First-principles data

When FeAl2S4 (I-4) is calculated with r2SCAN, the mean Bader effective charge QB of Fe is 1.10 e, the mean Bader effective charge QB of Al is 2.34 e and the mean Bader effective charge QB of S is -1.45 e.
When Fr2AgBiF6 (Fm-3m) is calculated with r2SCAN, the mean Bader effective charge QB of Fr is 0.93 e, the mean Bader effective charge QB of Ag is 0.79 e, the mean Bader effective charge QB of Bi is 2.18 e and the mean Bader effective charge QB of F is -0.81 e.